At the r2SCAN level, Ba<sub>2</sub>Pt<sub>2</sub>Si (space group Immm) shows a magnetic moment of 0.00 μB per atom.

According to r2SCAN, CsTlIn<sub>2</sub>Te<sub>4</sub> (space group I422) has a density of 6.00 g/cm³, an energy above competing phases of 20 meV/atom and a cohesive energy of 2.77 eV/atom.

According to PBEsol with the coupling to phonons, Zr<sub>2</sub>TiN<sub>3</sub> (space group P-3m1) has a Sommerfeld coefficient γ of 8.22 mJ/(mol K²).

At the r2SCAN+rVV10 level, MnP-type PdSn shows a density of 9.75 g/cm³, a cohesive energy of 4.49 eV/atom and a states at Fermi level of 0.236 per eV per atom.

According to HSE06, CaTh<sub>2</sub>CN<sub>2</sub> (space group P-3m1) has a calculated band gap of 0.68 eV.

According to HSEsol, BiTh<sub>3</sub>Se<sub>4</sub>Br (space group Pm) has a magnetic moment of 0.00 μB per atom.

At the r2SCAN level, LiCrVS<sub>3</sub> (space group Fddd) shows a volume of 15.8 Å³ per atom.

At the PBEsol level, Cs<sub>2</sub>HgTe<sub>2</sub> (space group Pbam) (lattice fixed to that of Cs<sub>2</sub>HgSe<sub>2</sub>) shows a lowest optical phonon at the zone centre (negative if imaginary) of 17.03 cm⁻¹, a mean electronic relative permittivity of 5.642 and a long-wavelength refractive index (mean over directions) of 2.375.